Calculated properties

compound	symmetry	method	remark	result
TiTaSe	P4/nmm	r²SCAN+rVV10	-	volume of the unit cell (Z = 2) 111.0 Å³
cubic NbO	Pm-3m	SOGGA	-	volume of the unit cell 73.01 Å³; number of formula units Z 3; volume per atom 12.17 Å³
trigonal Al3TiPt	P3m1	LDA	-	volume of the unit cell 83.65 Å³; number of formula units Z 1
monoclinic GaCoZr2	P21/m	PET-OMat-S (machine-learned potential)	doubtful: it relaxed to a cell whose proportions differ from the given one's by over 8%	volume of the unit cell (Z = 2) 144.2 Å³
tetragonal BiGaCo2Nb2	I-42d	MACE-MPA-0 (machine-learned potential)	-	volume of the unit cell 415.0 Å³; number of formula units Z 4; volume per atom 17.29 Å³
cubic Ru2HfSc	Fm-3m	r2SCAN	-	volume of the unit cell 264.0 Å³; number of formula units Z 4
hexagonal Ti2Se	P63/mmc	PBEsol	-	volume of the unit cell (6 atoms) 101.7 Å³
BeAl	P-6m2	SevenNet-0 (machine-learned potential)	-	volume of the unit cell 25.46 Å³; number of atoms in the cell 2